DFT results

Within GW (G0W0@HSE06), NiFe5O8 [C2/m] is found to have a distance between the two spins' valence tops of 1.96 eV, a distance between the two spins' conduction bottoms of 0.90 eV, a quasiparticle weight at valence top of 0.64 and a quasiparticle weight at conduction bottom of 0.70.